DFT results

With lattice dynamics at Γ (perturbation theory in HSE06, with r2SCAN's k-mesh correction), we obtain for TiCa₂GeO₆ (R-3) a lowest optical phonon frequency ω_opt(Γ) of 40 cm-1 and a maximum phonon frequency ω_max at the Gamma point (no NAC) of 851 cm-1.